DFT results

Crystal; Symmetry; Functional; Result
Na4Zn2GeSi; Amm2; r2SCAN; "modulus of the germanium nuclear quadrupole coupling e²Qq/h 5.82 MHz; maximum germanium nuclear quadrupole resonance (NQR) frequency 0.970 MHz; electric field gradient Vzz at Si 0.54 ×10²¹ V/m²; Si-site field-gradient asymmetry parameter 0.20"
tetragonal RbLi2H3; I4/mmm; r2SCAN; "modulus of the lithium nuclear quadrupole coupling e²Qq/h 0.041 MHz; maximum lithium nuclear quadrupole resonance (NQR) frequency 0.020 MHz"
rhombohedral La8AsSe4S3; R-3m; r2SCAN+rVV10; "modulus of the sulfur nuclear quadrupole coupling e²Qq/h 0.586 MHz; maximum sulfur nuclear quadrupole resonance (NQR) frequency 0.324 MHz"
Cd2ScSbO6; R3; r2SCAN; "modulus of the antimony nuclear quadrupole coupling e²Qq/h 5.03 MHz; maximum antimony nuclear quadrupole resonance (NQR) frequency 1.51 MHz"
monoclinic Rb2GaTiBr6; P21/c; r2SCAN+U+rVV10; "modulus of the gallium nuclear quadrupole coupling e²Qq/h 1.25 MHz; maximum gallium nuclear quadrupole resonance (NQR) frequency 0.645 MHz; electric field gradient Vzz at Ti 8.35 ×10²¹ V/m²; Ti-site field-gradient asymmetry parameter 0.17; modulus of the titanium nuclear quadrupole coupling e²Qq/h 49.9 MHz; maximum titanium nuclear quadrupole resonance (NQR) frequency 10.7 MHz"
Ca2(O2)F5; Cmmm; r2SCAN; "modulus of the oxygen nuclear quadrupole coupling e²Qq/h 8.99 MHz; maximum oxygen nuclear quadrupole resonance (NQR) frequency 2.70 MHz"
tetragonal AgCuHgGeS4; I-4; r2SCAN; "modulus of the sulfur nuclear quadrupole coupling e²Qq/h 19.8 MHz; maximum sulfur nuclear quadrupole resonance (NQR) frequency 10.5 MHz"
tetragonal TiNiRhSn; I-4m2; r2SCAN; "modulus of the nickel nuclear quadrupole coupling e²Qq/h 16.5 MHz; maximum nickel nuclear quadrupole resonance (NQR) frequency 8.26 MHz; electric field gradient Vzz at Rh -3.34 ×10²¹ V/m²; Rh-site field-gradient asymmetry parameter 0.00; electric field gradient Vzz at Sn 7.44 ×10²¹ V/m²; Sn-site field-gradient asymmetry parameter 0.00"